First-principles data

Ge1 O4 Ti1 in No. 47 by DFT (r2SCAN) -> magnetic moment 0.00 μB per formula unit
Li4Fe3CrO8 in C2/m by r2SCAN+U -> net moment per formula unit 0.00 μB
Fe1 Ga1 O7 Zn4 in No. 194 by PBE+U (remark: another spin order may be lower) -> net magnetic moment 5.00 μB/formula unit
CoNi2Ag3Al6 in Pm by r2SCAN+rVV10 (remark: another spin order may be lower) -> total spin moment 0.70 μB/formula unit